DFT results

The 99Ru Mössbauer spectrum of Sc5Ni4Ru (P4/mmm) was studied in r2SCAN, where its isomer shift against Ru metal (Ru) equals -0.02 mm/s, its quadrupole coupling (Ru) equals 0.40 mm/s, its field gradient Vzz (Ru) equals 5.21 ×10²¹ V/m² and its field gradient's asymmetry (Ru) equals 0.00. Within r²SCAN+rVV10, ruthenium-99 Mössbauer spectra of Cs2RuO3 (P-62c, #190) is found to have an isomer shift against Ru metal (Ru) of 0.54 mm/s, a quadrupole coupling (Ru) of -0.68 mm/s, a field gradient Vzz (Ru) of -8.72 ×10²¹ V/m² and a field gradient's asymmetry (Ru) of 0.00. Within r2SCAN, the 99Ru Mössbauer spectrum of HoRuB4 (Pbam) is found to have an isomer shift against Ru metal (Ru) of -0.23 mm/s, a quadrupole coupling (Ru) of 0.40 mm/s, a field gradient Vzz (Ru) of 5.22 ×10²¹ V/m² and a field gradient's asymmetry (Ru) of 0.47. Ruthenium-99 Mössbauer spectra of RuRhZnSb (F-43m, #216) was studied in r2SCAN, where its isomer shift against Ru metal (Ru) equals -0.78 mm/s and its quadrupole coupling (Ru) equals 0.00 mm/s.